Calculated properties

Formula, Symmetry, Functional, Result
monoclinic YVF7, "P2_1/c, #14", hybrid DFT (HSE06), highest V on-site moment magnitude within atom-centered spheres 0.77 Bohr magnetons
elpasolite K2NaCrF6, -, hybrid DFT (HSE06), highest Cr on-site moment magnitude within atom-centered spheres 2.42 Bohr magnetons
monoclinic Na5Co3F14, "P2_1/c, #14", hybrid DFT (HSE06), highest Co on-site moment magnitude within atom-centered spheres 3.19 Bohr magnetons; highest F on-site moment magnitude within atom-centered spheres 0.15 Bohr magnetons
Rb3TiBr6, P21/c, hybrid DFT (HSE06), highest Ti on-site moment magnitude within atom-centered spheres 0.87 Bohr magnetons
tetragonal Ti2VO6, "P4_2/mnm, #136", hybrid DFT (HSE06), highest V on-site moment magnitude within atom-centered spheres 0.81 Bohr magnetons
tetragonal Sr4Fe3WO12, "P4/mmm, #123", hybrid DFT (HSE06), highest Fe on-site moment magnitude within atom-centered spheres 4.03 Bohr magnetons; highest O on-site moment magnitude within atom-centered spheres 0.11 Bohr magnetons
Tl3Mn2GeCl9, P-3m1, hybrid DFT (HSE06), highest Mn on-site moment magnitude within atom-centered spheres 4.43 Bohr magnetons
monoclinic Ba2CuZnMn2F14, "C2/c, #15", hybrid DFT (HSE06), highest Mn on-site moment magnitude within atom-centered spheres 3.26 Bohr magnetons; highest Cu on-site moment magnitude within atom-centered spheres 0.82 Bohr magnetons
monoclinic K3Ti2Br9, "P2_1, #4", hybrid DFT (HSE06), highest Ti on-site moment magnitude within atom-centered spheres 0.83 Bohr magnetons
TlAgInCl6, C2, hybrid DFT (HSE06), highest Ag on-site moment magnitude within atom-centered spheres 0.41 Bohr magnetons; highest Cl on-site moment magnitude within atom-centered spheres 0.13 Bohr magnetons
monoclinic FeCoP4, "P2/m, #10", hybrid DFT (HSE06), highest Fe on-site moment magnitude within atom-centered spheres 0.77 Bohr magnetons; highest Co on-site moment magnitude within atom-centered spheres 0.70 Bohr magnetons
monoclinic AgCd3Br8, "C2/m, #12", hybrid DFT (HSE06), highest Ag on-site moment magnitude within atom-centered spheres 0.32 Bohr magnetons; highest Br on-site moment magnitude within atom-centered spheres 0.15 Bohr magnetons
tetragonal FeOsO4, "I4_1md, #109", hybrid DFT (HSE06), highest Fe on-site moment magnitude within atom-centered spheres 3.97 Bohr magnetons; highest Os on-site moment magnitude within atom-centered spheres 1.29 Bohr magnetons; highest O on-site moment magnitude within atom-centered spheres 0.14 Bohr magnetons
CsRb2Mn3Cl9, R-3m, hybrid DFT (HSE06), highest Mn on-site moment magnitude within atom-centered spheres 4.46 Bohr magnetons
tetragonal Mg30NiMnO32, "P4/mmm, #123", hybrid DFT (HSE06), highest Mn on-site moment magnitude within atom-centered spheres 4.18 Bohr magnetons; highest Ni on-site moment magnitude within atom-centered spheres 1.68 Bohr magnetons
monoclinic NaPdCl4, "P2_1/c, #14", hybrid DFT (HSE06), highest Pd on-site moment magnitude within atom-centered spheres 0.57 Bohr magnetons; highest Cl on-site moment magnitude within atom-centered spheres 0.16 Bohr magnetons
triclinic La5CoRe3O16, "P-1, #2", hybrid DFT (HSE06), highest Co on-site moment magnitude within atom-centered spheres 2.61 Bohr magnetons; highest Re on-site moment magnitude within atom-centered spheres 0.86 Bohr magnetons
trigonal chromium potassium sulfate, "P-3, #147", hybrid DFT (HSE06), highest Cr on-site moment magnitude within atom-centered spheres 2.47 Bohr magnetons
monoclinic LiCoP2O7, "P2_1, #4", hybrid DFT (HSE06), highest Co on-site moment magnitude within atom-centered spheres 3.13 Bohr magnetons; highest O on-site moment magnitude within atom-centered spheres 0.13 Bohr magnetons
triclinic KMoH2Cl8, "P-1, #2", hybrid DFT (HSE06), highest Mo on-site moment magnitude within atom-centered spheres 0.69 Bohr magnetons
triclinic AgCr2O6, "P-1, #2", hybrid DFT (HSE06), highest Cr on-site moment magnitude within atom-centered spheres 0.80 Bohr magnetons
tetragonal Cs2KSnBr6, "I4/m, #87", hybrid DFT (HSE06), highest Sn on-site moment magnitude within atom-centered spheres 0.25 Bohr magnetons
Cu4S2Cl5, P-1, hybrid DFT (HSE06), highest Cu on-site moment magnitude within atom-centered spheres 0.60 Bohr magnetons; highest Cl on-site moment magnitude within atom-centered spheres 0.14 Bohr magnetons; highest S on-site moment magnitude within atom-centered spheres 0.12 Bohr magnetons
monoclinic Na3V(BO3)(PO4), "P2_1/m, #11", hybrid DFT (HSE06), highest V on-site moment magnitude within atom-centered spheres 1.52 Bohr magnetons